Simulation summary

| Crystal | Space group | System | Theory | Drift mobility μ_a along a at T = 300 K [cm² V⁻¹ s⁻¹] | 300 K charge-carrier drift mobility parallel to the c-axis [cm² V⁻¹ s⁻¹] |
|---|---|---|---|---|---|
| chalcopyrite CdGeP2 | I-42d | holes | PBEsol on HSE06 bands + spin-orbit coupling | 400 | 850 |